NbFeRhPt (Pmmm) | r2SCAN | number of electrons in occupied 5d states per Pt atom: 8.9 | band center ε_5d − E_F of occupied Pt states: -4.44 eV
MgLi₄Ge₂S₇ (#9) | r2SCAN | average Bader charge of Li: 0.89 e | average Bader charge of Mg: 1.68 e | average Bader charge of Ge: 1.47 e | average Bader charge of S: -1.17 e
ReCaF₆ (#148), biaxially strained by +1% in the (112̄0) plane | PBEsol | lowest zone-centre optic mode frequency (negative when imaginary): 20.63 1/cm
GaZn₂Sc₃ (#123) | r2SCAN | number of electrons in occupied 3d states per Sc atom: 2.1 | band center ε_3d − E_F of occupied Sc states: -1.66 eV | number of electrons in occupied 3d states per Zn atom: 9.9 | band center ε_3d − E_F of occupied Zn states: -7.28 eV | number of electrons in occupied 4s states per Ga atom: 1.3 | band center ε_4s − E_F of occupied Ga states: -6.60 eV
Fe₂TlKCl₈ (#12) | r2SCAN+U+rVV10 | theoretical energy band gap: 2.6 eV
Y₇Cs₂CBr₁₈ (#148) | r2SCAN+rVV10 | volume per atom: 31 Å³/atom
KCN₇ (potassium 5-azidotetrazolate) (#14) | r2SCAN | band gap pressure coefficient: -65.9 meV/GPa | theoretical band-gap deformation potential dE_g/d ln V: 0.87 eV | theoretical dE_g^dir/d ln V: 1.13 eV | B: 13.3 GPa
Pd₃IrLa₂Si₄ (#115) | r2SCAN | intensity reflection coefficient at 450 nm: 46 % | intensity reflection coefficient at 550 nm: 46 % | intensity reflection coefficient at 633 nm: 51 % | intensity reflection coefficient at 650 nm: 51 %